CsTiTeSe (Pmm2)
functional: DFT-LDA
remark: another spin order may be lower
magnetic moment: 1.00 μB/formula unit

Co2 Fe1 Ga1 (Fm-3m)
functional: r2SCAN+SOC
total magnetic moment: 5.15 μB/formula unit